DFT results

[r2SCAN] strontium aluminum niobate in P-3m1: magnetic moment = 0.00 μB/formula unit
[r2SCAN+rVV10] Ca6Bi2S9 in C2/c: magnetic moment = 0.00 μB per formula unit
[r2SCAN] HfZnAl2 in P4_2/mmc: magnetic moment per formula unit = 0.00 μB
[PBEsol+SOC] Ce2GeCl2 in P-3m1: net moment per formula unit = 1.74 μB
[r2SCAN] strontium selenogallate in Cccm: net magnetic moment per formula unit = 0.00 μB
[r2SCAN] Mg2Co5NiB2 in P4/mbm: total magnetic moment = 4.09 μB/formula unit
[r2SCAN+rVV10] rhombohedral aluminium carbide: magnetic moment = 0.00 μB per formula unit
[PBEsol] PtNi5 in P-62m: net moment = 3.53 μB/formula unit